First-principles data

When BaZrGe3O9 (P-6c2) is calculated with DFT (r2SCAN), the density ρ is 4.47 g/cm^3, the energy above the convex hull of competing phases is 12 meV/atom and the crystal binding energy relative to isolated atoms is 5.69 eV per atom.
We ran DFT (r2SCAN) on zinc platinum oxide (Zn$_{2}$PtO$_{4}$) (Imma) and found that its density ρ is 8.28 g/cm^3, its energy above the convex hull of competing phases is 13 meV/atom and its crystal binding energy relative to isolated atoms is 4.08 eV per atom.
We ran DFT (r2SCAN) on lanthanum europium cobalt oxide (LaEuCo$_{2}$O$_{6}$) (Pmn2$_{1}$) and found that its density ρ is 7.72 g/cm^3 and its crystal binding energy relative to isolated atoms is 5.66 eV per atom.
We ran DFT (r2SCAN) on strontium manganese oxide (Sr$_{4}$Mn$_{2}$O$_{7}$) (C2/m) and found that its density ρ is 5.26 g/cm^3, its energy above the convex hull of competing phases is -25 meV/atom and its crystal binding energy relative to isolated atoms is 5.34 eV per atom.
When ordered BaAlGe$_{0.5}$Si$_{0.5}$ (Pmm2) is calculated with DFT (r2SCAN), the density ρ is 4.22 g/cm^3, the energy above the convex hull of competing phases is 4 meV/atom, the crystal binding energy relative to isolated atoms is 3.82 eV per atom and the electronic DOS g(E$_{F}$) is 0.47 per eV per atom.
When ordered Cs$_{0.5}$Na$_{0.5}$Cu$_{3}$S$_{2}$ (Cm) is calculated with DFT (r2SCAN), the density ρ is 5.02 g/cm^3 and the crystal binding energy relative to isolated atoms is 3.62 eV per atom.
When CoCr2Se4 (C2/m) is calculated with r²SCAN+rVV10, the density ρ is 6.09 g/cm^3 and the crystal binding energy relative to isolated atoms is 4.01 eV per atom.
We ran DFT (r2SCAN) on cesium molybdenum fluoride (CsMoF$_{4}$) (C2) and found that its density ρ is 4.03 g/cm^3, its energy above the convex hull of competing phases is 42 meV/atom and its crystal binding energy relative to isolated atoms is 4.40 eV per atom.
We ran DFT (r2SCAN) on Li$_{2}$CoOS (Imm2) and found that its density ρ is 3.47 g/cm^3.
When the Zr-Ti-Ga compound Zr$_{3}$Ti$_{2}$Ga$_{3}$ (P6$_{3}$/mcm) is calculated with DFT (PBE), the density ρ is 6.39 g/cm^3, the energy above the convex hull of competing phases is -22 meV/atom, the crystal binding energy relative to isolated atoms is 5.14 eV per atom and the electronic DOS g(E$_{F}$) is 1.05 per eV per atom.
We ran DFT (r2SCAN) on BeCoO2 (I-42d) and found that its density ρ is 4.68 g/cm^3, its energy above the convex hull of competing phases is 91 meV/atom and its crystal binding energy relative to isolated atoms is 5.55 eV per atom.
We ran r²SCAN+rVV10 on rock salt rubidium fluoride and found that its density ρ is 3.98 g/cm^3 and its crystal binding energy relative to isolated atoms is 3.78 eV per atom. In the lab, RbF (Fm-3m) shows a density of 3.843 g/cm³ (rock salt, polycrystal) and a cohesive energy of 3.55 eV per atom.
We ran DFT (r2SCAN) on Ti$_{3}$Be$_{2}$B$_{4}$C$_{2}$ (P-3m1) and found that its density ρ is 4.13 g/cm^3, its energy above the convex hull of competing phases is 42 meV/atom, its crystal binding energy relative to isolated atoms is 6.43 eV per atom and its electronic DOS g(E$_{F}$) is 0.27 per eV per atom.
When K$_{3}$BN$_{2}$ (P4$_{2}$/mnm) is calculated with r²SCAN+rVV10, the density ρ is 2.26 g/cm^3 and the crystal binding energy relative to isolated atoms is 3.67 eV per atom.
We ran r²SCAN+rVV10 on Ca$_{2}$BN$_{2}$(N$_{3}$) (C2/m) and found that its density ρ is 2.22 g/cm^3, its energy above the convex hull of competing phases is 47 meV/atom and its crystal binding energy relative to isolated atoms is 5.22 eV per atom.
When Ca3Au4Ga7 (Immm) is calculated with DFT (r2SCAN), the density ρ is 8.49 g/cm^3, the energy above the convex hull of competing phases is 42 meV/atom, the crystal binding energy relative to isolated atoms is 3.40 eV per atom and the electronic DOS g(E$_{F}$) is 0.33 per eV per atom.